SOGGA11 run on orthorhombic CoC₄N₂H₄I₂ [No. 65] (remark: doubtful: it includes the strain energy of another functional's geometry) finished: formation energy = 0.12 eV/atom